Calculated properties

According to MACE-MPA-0 (machine-learned potential), tetragonal ordered Cd₀.₅Zn₀.₅Te (No. 122) has a ΔE relative to R3m of -14.77 meV atom⁻¹.